## platinum
GGA-PBEsol results
unit cell volume (4 atoms): 60.06 Å³
volume per atom: 15.01 Å³

## Ni2Mo in P63/mmc
EAM (force field) results
unit cell volume: 153.4 Å³
number of atoms in the cell: 12
volume per atom: 12.78 Å³